Simulation summary

r2SCAN+rVV10 shifted to the HSE06 gap run on Cu2Ga2Te3S (C2) finished: calculated onset–gap separation (E_onset − E_gap) = 0.11 eV, direct absorption edge (α = 10 μm⁻¹) = 2.36 eV, linear absorption coefficient (direct transitions, 589 nm) = 5.6 per μm, ideal solar cell efficiency η (thickness L = 0.5 μm, direct absorption) = 28.6 %
r2SCAN+rVV10 shifted to the HSE06 gap run on RbKAgAs (Ama2) finished: calculated onset–gap separation (E_onset − E_gap) = 0.34 eV, direct absorption edge (α = 10 μm⁻¹) = 2.45 eV, linear absorption coefficient (direct transitions, 589 nm) = 0.59 per μm, ideal solar cell efficiency η (thickness L = 0.5 μm, direct absorption) = 18.1 %
r2SCAN+U+rVV10 shifted to the HSE06 gap run on Li2HgMnBr6 (R3) finished: calculated onset–gap separation (E_onset − E_gap) = 0.42 eV, direct absorption edge (α = 10 μm⁻¹) = 3.26 eV, linear absorption coefficient (direct transitions, 589 nm) = 0.00 per μm, ideal solar cell efficiency η (thickness L = 0.5 μm, direct absorption) = 4.0 %
r2SCAN+U shifted to the HSE06 gap run on MnAlW2O8 (P-1) finished: calculated onset–gap separation (E_onset − E_gap) = 0.30 eV, direct absorption edge (α = 10 μm⁻¹) = 2.22 eV, linear absorption coefficient (direct transitions, 589 nm) = 8.2 per μm, ideal solar cell efficiency η (thickness L = 0.5 μm, direct absorption) = 24.3 %